Sc3InP (Pm-3m) was studied in r²SCAN, where its Sc 3d orbital occupancy per atom equals 1.9, its occupied Sc 3d band centre relative to EF equals -1.94 eV, its In 5s orbital occupancy per atom equals 1.4, its occupied In 5s band centre relative to EF equals -5.39 eV, its In 5p orbital occupancy per atom equals 2.8 and its occupied In 5p band centre relative to EF equals -1.45 eV.

YCr2SiC (Cmcm) was studied in r²SCAN, where its PDOS(EF) of yttrium 4d orbitals per eV per atom of Y equals 0.33, its PDOS(EF) of chromium 3d orbitals per eV per atom of Cr equals 0.62, its PDOS(EF) of silicon 3p orbitals per eV per atom of Si equals 0.23 and its PDOS(EF) of carbon 2p orbitals per eV per atom of C equals 0.11.

Within r²SCAN, LaRh2Bi (R-3m) is found to have a Vzz(Bi) of 22.0 ×10²¹ V/m², a η of the EFG at Bi of 0.00, a magnitude of the Bi quadrupole coupling constant of 225 MHz and a position of the highest-frequency peak in the bismuth NQR spectrum of 37.4 MHz.

Within DD-RSH-CAM with spin-orbit coupling, Ta3Ir4Al2Sb3 (P-43m) is found to have a calculated energy gap of 0.84 eV.

Within r²SCAN, BaCaMgAu2 (I-4m2) is found to have an unscreened intraband plasma energy of 3.79 eV, an energy of the lowest plasmon mode of 4.06 eV, a width of the transparent window on the high-energy side of the plasmon of 0.00 eV, a plasmonic FOM (−Re ε/Im ε) at 633 nm of 0.65, a percentage of solar radiation absorbed by an opaque slab of 33 % and a visible transmittance T_vis at a film thickness of 10 nm of 38 %.

A random solid solution of SrO0.5N1.5 (I4/mmm) was studied in r²SCAN, where its average O–O nearest-neighbor distance equals 1.50 Å, its average oxygen–nitrogen nearest-neighbour (NN) separation equals 1.46 Å and its average N–N nearest-neighbor distance equals 1.21 Å.

TiAu4 (C2/m) was studied in LAK (remark: doubtful: it includes the strain energy of another functional's geometry), where its relative energy vs. the I4/m polymorph equals 38.72 meV per atom.

Within r²SCAN+U+rVV10 shifted to the HSE06 gap, Na2TlCrBr6 (R3) is found to have a n(E ⊥ c) at 589 nm of 2.13 and a refractive index nc at 589 nm of 2.15.

LaFe2Ga (Pmma) was studied in r²SCAN, where its density of electronic states at εF equals 0.58 per eV per atom.

La2FeGaO6 (P21/c) was studied in r²SCAN+U, where its total magnetic moment per atom equals 0.00 μ_B/atom.

CuMgSi4O10 (P4/ncc) was studied in r²SCAN+U, where its mean atomic volume equals 11.8 Å^3/atom.

BeTiN2 (Pna21) was studied in r²SCAN+rVV10, where its density ρ equals 3.67 g/cc, its formation energy with respect to competing phases equals 101 meV per atom and its cohesion energy equals 6.05 eV/atom.